formula & space group & system & experiment & theory & remark & result \\
\hline
Nb$_5$Se$_4$ & I4/m, #87 & - & - & DFT (r2SCAN) & - & shear modulus μ 54 GPa; Young modulus 141 GPa \\
BaSr$_3$Ga & C2/m, #12 & - & - & DFT (r2SCAN) & - & shear modulus μ 7.1 GPa; Young modulus 18.6 GPa; Poisson's ratio (μ) 0.30; density 3.38 g/cm³; bulk modulus under hydrostatic loading 15.4 GPa; universal anisotropic index 3.3 \\
monoclinic hafnium dioxide & - & substitutional Sn impurity at the Hf site neighboring N in an interstitial position & - & hybrid DFT (HSE06) & Sn_Hf–N_i(+5) may not be converged & (5+/3+) transition level above the valence band 0.26 eV; (5+/3+) transition level below the conduction band 5.43 eV \\
AgHgBr4 & C2/m & - & - & r²SCAN+rVV10 & - & density of states at the Fermi level with spin-orbit coupling 0.40 per eV per atom \\
Sr2Al2Ge2P & C2/m & - & - & DFT (r2SCAN) & - & Sr 4d partial density of states at the Fermi level per eV per Sr atom 0.21; Al 3p partial density of states at the Fermi level per eV per Al atom 0.12; Ge 4s partial density of states at the Fermi level per eV per Ge atom 0.040; Ge 4p partial density of states at the Fermi level per eV per Ge atom 0.63; P 3p partial density of states at the Fermi level per eV per P atom 0.36 \\
Ce2Ti2O5S2 & I4/mmm & - & - & hybrid DFT (HSE06) & - & calculated band gap E$_g$ 0.8 eV \\
TiNbGe$_2$Sb$_2$ & P4mm, #99 & - & - & DFT (r2SCAN) & - & density of states at the Fermi level with spin-orbit coupling 0.33 per eV per atom \\
Ni$_7$Pb & P$\bar{6}$m2, #187 & - & - & BLYP & - & magnetization M 0.3 μB/atom \\
a-Si$_{40}$N$_{40}$O$_{20}$ (at.%) & - & substitutional Te impurity at the Si site & - & hybrid DFT (HSE06) & this method failed its lab check in oxides; a learned potential made the glass; the carrier often lies away from the defect & CTL standard deviation across sites, (+1/0), relative to E$_{VBM}$ 0.33 eV \\
Hf3NiPt2GaAl2 & Amm2 & - & - & DFT (r2SCAN) & - & lightness in the CIE L*a*b* color space 78; colour parameter a* 1; yellowness (b*) 3; CIELAB chroma C* 3 \\
InVF4 & C2/c & - & - & r²SCAN+U & - & hole band mass in a direction inclined at 7° to [001] 0.59 mₑ; hole eff. mass (b direction) 1.9 mₑ; hole effective mass at 7° from the normal to the bc plane 4.5 mₑ \\
K$_2$Ca$_2$BiP & P4mm, #99 & - & - & r²SCAN+rVV10 & - & convex hull distance ΔE$_{hull}$ 50 meV atom⁻¹; cohesive energy of the solid 2.95 eV atom⁻¹; density 3.13 g/cm³; ΔH$_f$ (incl. SOC) -0.883 eV atom⁻¹ \\
LiCd$_2$InTe$_4$ & I$\bar{4}$, #82 & - & - & HSE06+D3 & - & magnetization M 0.0 μB/atom \\
V$_2$Mn$_3$Fe$_4$AlSi$_2$ & P$\bar{3}$m1, #164 & - & - & DFT (r2SCAN) & - & shear modulus μ 166 GPa; Young modulus 408 GPa \\
TaRuRhIr & Pmmm, #47 & - & - & DFT (r2SCAN) & - & Rh–Ir nearest-neighbor distance 2.74 Å; Ta–Ru nearest-neighbor distance 2.74 Å \\
Y$_8$Ni$_2$S & C2/m, #12 & - & - & DFT (r2SCAN) & - & normalized volume derivative of the magnetic moment, (V/M)(dM/dV) 0.23; bulk modulus under hydrostatic loading 51.1 GPa \\
SbS & P$\bar{3}$m1, #164 & - & - & r²SCAN+rVV10 & - & elastic stiffness constant C$_{11}$ 92.9 GPa; elastic stiffness constant C$_{12}$ 32.6 GPa; elastic stiffness constant C$_{13}$ 23.1 GPa; elastic stiffness constant C$_{33}$ 26.8 GPa; elastic stiffness constant C$_{44}$ 18.3 GPa; elastic stiffness constant C$_{14}$ 10.3 GPa \\
RbLiReBr$_6$ & P$\bar{3}$1c, #163 & - & - & r²SCAN+rVV10 shifted to the HSE06 gap & - & long-wavelength limit of the optical refractive index n$_∞$ 1.89; electronic contribution to the dielectric constant 3.58; real part of the complex refractive index at 589 nm 1.97; long-wavelength birefringence 0.027; birefringence value (Δn) at λ = 589 nm 0.048; Abbe's number 13 \\
NpSeI & Pmmn & - & - & r²SCAN+rVV10 & - & ΔE$_f$ -1.6 eV atom⁻¹ \\
Pd4Ge & P-421c & - & - & DFT (r2SCAN) & - & magnetization M 0.0 μB/atom \\
stannite CZGS & I$\bar{4}$2m, #121 & - & band gap = 2.25 eV (stannite, 300 K, direct) & hybrid DFT (HSE06) & - & calculated direct band gap 1.64 eV \\
orthorhombic Ag$_5$SbS$_4$(110)/rhombohedral Sb$_2$Te$_3$(0001) & - & - & - & r²SCAN+rVV10 with HSE06 band edges & - & valence-band edge of Ag$_5$SbS$_4$ above that of Sb$_2$Te$_3$ -1.17 eV; conduction-band edge of Ag$_5$SbS$_4$ above that of Sb$_2$Te$_3$ 0.0939 eV \\
NbRuRhPd & Pmmm, #47 & - & - & DFT (r2SCAN) & - & volume-normalised absorption cross-section of a small spherical particle in water over 400–700 nm 6.9 μm²/μm³; volume-normalised absorption cross-section of a small spherical particle in water over 700–1350 nm 2.6 μm²/μm³ \\
dicalcium cuprate & Immm, #71 & oxygen 1s core state, reference: IrO2, in space group 136 & - & DFT (r2SCAN) & - & electron binding energy with the valence band edge E$_v$ taken as zero 528.82 eV; core-level shift -1.18 eV; initial-state component of the XPS chemical shift -2.29 eV; final-state screening contribution to the chemical shift 1.11 eV \\